DFT results

intermetallic CaAuBi in F4̄3m by r2SCAN meta-GGA -> unit cell volume 329.4 Å³, number of formula units Z 4, volume per atom 27.45 Å³
intermetallic Sc₁₀Ga₃Bi₃ in P6̄2m by r2SCAN meta-GGA -> unit cell volume (16 atoms) 361.8 Å³
CdZn4S4Se in R3m by DFT (PBEsol) -> unit cell volume (hexagonal axes, 30 atoms) 627.3 Å³
NbAlCN in C2/m by MACE-MPA-0 (machine-learned potential) -> unit cell volume 167.7 Å³, number of formula units Z 4
PbLaCuS3 in Pnma by r2SCAN+rVV10 -> unit cell volume (Z = 4) 525.8 Å³, volume per atom 21.91 Å³
intermetallic Zr₆HfAl in P6̄m2 by MACE-MPA-0 (machine-learned potential) -> unit cell volume (8 atoms) 176.9 Å³
yttrium gallium aluminum nitride (YGaAl₂N₄) in C2/m by PET-OMAD-S (machine-learned potential) -> unit cell volume (Z = 2) 161.9 Å³, volume per atom 10.12 Å³
LaCsSb₂O₇ in P4/mmm by DFT (PBE) -> unit cell volume 181.0 Å³, number of atoms in the cell 11
Y3NbO7 in Cmcm by DFT (PBE) -> unit cell volume (Z = 4) 584.1 Å³
ZnO in P3m1 by HSE06 hybrid DFT -> unit cell volume 143.3 Å³, number of formula units Z 6
tolbachite (CuCl2) in C2/m by MS2 -> unit cell volume 142.5 Å³, number of formula units Z 2
BiSc₆As₂Se₃ in C2/m by HSE06 hybrid DFT -> unit cell volume 511.7 Å³, number of atoms in the cell 24, volume per atom 21.32 Å³